Simulation summary

triclinic LuIn3O4F4 (P1, #1) by WC -> electron band mass 0.29 m_e
trigonal ordered Ge0.5Si0.5O2 (P3_121, #152) by DFT-r2SCAN -> volume per atom 13.0 Å3/atom
cubic copper tantalum telluride (P-43m, #215) by r2SCAN+rVV10 -> centroid of the Cu-projected phonon DOS 138 cm^-1, centroid of the Ta-projected phonon DOS 146 cm^-1, centroid of the Te-projected phonon DOS 124 cm^-1
monoclinic In4GaN2As3 (Cm, #8) by SCAN+rVV10 -> theoretical VBM–CBM gap 0.00 eV
monoclinic intermetallic Sr2Mg2Au (C2/c, #15) by DFT-r2SCAN -> nearest-neighbour Mg–Au distance 2.78 Å, nearest-neighbour Sr–Au distance 3.30 Å
CaPdAlSi2 (I-4m2), (100) surface, 4.1 Å film by DFT-HSE06 (remark: doubtful: it includes the strain energy of another functional's geometry) -> surface energy per unit area 1.17 J/m2
Ba2NiIrIn4 (Amm2) by DFT-r2SCAN -> 5s-projected electron count per In site in the occupied bands 1.3, occupied In 5s band centre relative to EF -5.56 eV, 5p-projected electron count per In site in the occupied bands 2.4, occupied In 5p band centre relative to EF -2.61 eV
BL CrSiTe3 by r2SCAN+rVV10 (remark: this method failed a lab check: work of separation) -> work of separation W_sep 0.274 J/m2